We ran DFT (r2SCAN) on B2 TiRu and found that its volume of the conventional unit cell is 28.83 Å³, its number of atoms in the cell is 2 and its volume per atom is 14.42 Å³.
When cubic SrTiO₃ (Pm3̄m) is calculated with DFT (PBE), the volume of the conventional unit cell (Z = 1) is 61.19 Å³.
We ran DFT (r2SCAN) on Ti₁₀O₁₉ (P1̄) and found that its volume of the conventional unit cell is 1307 Å³ and its number of formula units Z is 4.
We ran MACE-MPA-0 (machine-learned potential) on Fe2MnNi (P3m1) and found that its volume of the conventional unit cell is 44.23 Å³ and its number of atoms in the cell is 4.
We ran PET-MAD-S 1.6 (machine-learned potential) on TiO₂ (P4₂/nmc) and found that its volume of the conventional unit cell is 59.40 Å³, its number of formula units Z is 2 and its volume per atom is 9.901 Å³.
We ran DFT (PBEsol) on KBiO₂ (C2/c) and found that its volume of the conventional unit cell is 300.1 Å³ and its number of formula units Z is 4.
We ran PET-OMAD-S (machine-learned potential) on monoclinic Ga₂O₃ and found that its volume of the conventional unit cell (20 atoms) is 211.5 Å³.
When BTe (R3m) is calculated with SCAN+rVV10, the volume of the conventional unit cell (hexagonal axes, Z = 6) is 251.2 Å³ and the volume per atom is 20.93 Å³.